{"compound": "TaW2", "space_group": "Fd-3m", "method": "DFT (PBEsol)", "unit cell volume [Å³]": 409.3, "number of atoms in the cell": 24}
{"compound": "AtFHg", "space_group": "No. 2", "method": "r2SCAN+rVV10", "unit cell volume (Z = 2) [Å³]": 174.7}
{"compound": "GeO6TeTl", "space_group": "No. 149", "method": "r2SCAN+rVV10", "volume of the conventional unit cell (18 atoms) [Å³]": 243.7}
{"compound": "Cu6SnMoS8", "space_group": "F-43m", "method": "HSE06 hybrid DFT", "cell volume (Z = 4) [Å³]": 1287, "volume per atom [Å³]": 20.11}